Calculated properties

r2SCAN with spin–orbit coupling predicts that CaFe2SiC (space group Cmcm, No. 63) has a magnetocrystalline anisotropy energy per unit volume of 0.64 MJ/m³ and a magnetic anisotropy ΔE of 0.14 meV per magnetic atom.
r2SCAN+U shifted to the HSE06 gap gives Sr4Ni3O9 (space group P321, No. 150) an optical absorption edge at 1 μm⁻¹ (direct transitions only) of 2.89 eV, a computed onset–gap separation (E_onset − E_gap) of 0.12 eV, an optical absorption edge at 10 μm⁻¹ (direct transitions only) of 3.16 eV, an α_dir(589 nm) of 0.00 per μm and a maximum theoretical PV efficiency for a 0.5-micrometer-thick absorber (direct absorption only) of 5.7 %.
r2SCAN+rVV10 with HSE06 band edges predicts that antisite palladium on the barium sublattice in BaPdS2 (space group Cmcm, No. 63) (in the growth that favours it most) has an energy of formation for net charge 0 with the electron chemical potential at the VBM of 1.52 eV, an energy of formation for net charge -1 with the electron chemical potential at the VBM of 2.86 eV and an energy of formation for net charge -2 with the electron chemical potential at the VBM of 3.90 eV.
r²SCAN predicts that AgCrO4 (space group P21/c, No. 14) has a volume per atom of 14.2 Å^3/atom.
r²SCAN predicts that Ca2RhPt3 (space group R-3m) has a minimum optical phonon frequency ω_min at the Γ point (imaginary modes negative) of 79.37 1/cm.
r2SCAN+U shifted to the HSE06 gap gives Na2Mn2O3 (space group P43212, No. 96) an ordinary index no at 589 nm (E ⊥ c) of 1.96 and an index of refraction for c-polarized light (589 nm) of 1.94.
r²SCAN gives Ba4Ti3O10 (space group Fmm2, No. 42) a spontaneous polarisation of 30.8 μC/cm², an upper bound on the polarization switching barrier of 3.9 meV atom⁻¹, an upper bound to the double-well depth of the polar distortion of 3.9 meV atom⁻¹, an upper bound on the ideal switching field of 2.2 MV/cm and a total-energy difference E(nonpolar reference) − E(polar) of 3.9 meV atom⁻¹.
MACE-MPA-0 (machine-learned potential) predicts that Zr3Sc3Ru2Pt4 (space group I4/mmm, No. 139) has a minimum optical phonon frequency ω_min at the Γ point (imaginary modes negative) of 34.51 1/cm.
r2SCAN+rVV10 predicts that CoNb3Se8 (space group Pmm2, No. 25) has an average atomic basin volume of cobalt from Bader analysis of 10.9 Å^3, an average atomic basin volume of niobium from Bader analysis of 13.9 Å^3 and an average atomic basin volume of selenium from Bader analysis of 25.4 Å^3.
r²SCAN gives BaB2C2 (space group I4/mcm, No. 140) a one-dimensional rms displacement of Ba atoms at 0 K of 0.036 angstrom, a one-dimensional rms displacement of B atoms at 0 K of 0.053 angstrom and a one-dimensional rms displacement of C atoms at 0 K of 0.056 angstrom.
r²SCAN gives Ba4Ir2Ga3 (space group C2/m, No. 12) a volume per atom of 29.4 Å^3/atom.
r2SCAN with spin–orbit coupling gives n-type carriers in BaGa4O7 (space group C2/c, No. 15) a peak thermoelectric power factor per relaxation time at room temperature of 2.5 ×10¹⁰ W/(m K² s), a peak thermoelectric power factor per relaxation time at 600 K of 7.0 ×10¹⁰ W/(m K² s) and a peak thermoelectric power factor per relaxation time at 900 K of 13 ×10¹⁰ W/(m K² s).
r²SCAN gives SbAuNiSn (space group P3m1, No. 156) a volume per atom of 19.9 Å^3/atom.
r²SCAN predicts that Mg3Pd2Ga3 (space group Cmcm, No. 63) has a real part of the dielectric constant at a wavelength of 633 nm of -16 and an imaginary part of the dielectric constant at a wavelength of 633 nm of 12.
the Bethe-Salpeter equation (on r2SCAN's bands) predicts that β-CdP2 (space group P43212, No. 96) has a lowest singlet exciton binding energy from the Bethe–Salpeter equation of 0.080 eV and an energy difference ΔE between the first non-dark singlet state and the lowest singlet state of 66 meV.
r2SCAN+rVV10 gives GeSbF5 (space group P1) a phonon cut-off frequency ν_max of 613 1/cm, a highest long-wavelength LO phonon frequency ωLO of 613 1/cm, an average phonon frequency of 230 1/cm, a Debye temperature θD from the average phonon frequency of 441 K, a largest phonon DOS gap of 6 1/cm and a zero-point vibrational energy of 42.8 meV atom⁻¹.